Simulation summary

tetragonal Ba5Bi3O (#140)
functional: r²SCAN+rVV10
bulk modulus K: 29 GPa

orthorhombic Ga3La2Pd (#69)
functional: r2SCAN
bulk modulus K: 70 GPa

Au3HSe2O8 (C2/m)
functional: r2SCAN
bulk modulus K: 27 GPa

cubic Mn4NbSn (#216)
functional: r2SCAN
bulk modulus K: 88 GPa

BaMg6Si2 (P4/mmm)
functional: r2SCAN
bulk modulus K: 46 GPa

tetragonal MoNiV2 (#123)
functional: PBEsol
bulk modulus K: 229 GPa

Cu
functional: r2SCAN
bulk modulus K: 161 GPa
measured: bulk modulus = 137.8 GPa

orthorhombic Na4O4Pb (#63)
functional: r2SCAN
bulk modulus K: 56 GPa

SrTaO3 (Pnma)
functional: r2SCAN
bulk modulus K: 182 GPa

tetragonal Be2Cd3SSe4 (#119)
functional: PET-MAD-S 1.6 (machine-learned potential)
bulk modulus K: 60 GPa

tetragonal ordered Mg0.5Cd0.5Se (#115)
functional: r2SCAN
bulk modulus K: 51 GPa

trigonal Ca2SnTe3 (#164)
functional: r²SCAN+rVV10
bulk modulus K: 43 GPa

monoclinic As3NSr6 (#14)
functional: r²SCAN+rVV10
bulk modulus K: 43 GPa

Sr3Fe2(SeO3)6 (R-3c)
functional: r²SCAN+U
bulk modulus K: 53 GPa

tetragonal Pd6YZr (#123)
functional: r2SCAN
bulk modulus K: 159 GPa

trigonal Bi4CdSe7 (#164)
functional: r²SCAN+rVV10
bulk modulus K: 37 GPa

monoclinic Ca2O6TaY (#7)
functional: r2SCAN
bulk modulus K: 130 GPa

rhombohedral Co8Hf3Ni (#160)
functional: r2SCAN
bulk modulus K: 182 GPa

Cd5HgS4Se2 (C2)
functional: PET-OMat-S+D3(BJ) (machine-learned potential)
bulk modulus K: 29 GPa

tetragonal AlCu2MnSe4 (#82)
functional: r2SCAN
bulk modulus K: 66 GPa

tetragonal AlN7Sc6 (#139)
functional: PBEsol
bulk modulus K: 215 GPa

orthorhombic As3In6P2Sb (#25)
functional: PBEsol
bulk modulus K: 56 GPa

hexagonal Nb3Te6V (#182)
functional: r²SCAN+rVV10
bulk modulus K: 66 GPa

V2Ru (P-3m1)
functional: r2SCAN
bulk modulus K: 254 GPa